Calculated properties

We ran r2SCAN on Zr5Al2C3 (R-3m) and found that its bulk resistivity at room temperature is 30.0 μΩ·cm.

When W4Ag (I4/mmm) is calculated with PBEsol, the bulk resistivity at room temperature is 90.8 μΩ·cm.